DFT results

r²SCAN gives SrGaGe3 (P21/m) a density of states at the Fermi level of 0.30 per eV per atom. r2SCAN+U gives Ba2PuO2(PO4)2 (C2/m) a magnitude of ms(Pu) with SOC of 1.56 μB and a total spin magnetic moment with spin-orbit coupling of 1.92 μB per formula unit. HSE06 gives RbSm3F10 (Fm-3m) (remark: 4f levels left out) a computed E_gap of 9.00 eV. HSE06 predicts that NaInTiF6 (P312) (remark: doubtful: it includes the strain energy of another functional's geometry) has an E_form of -3.07 eV per atom.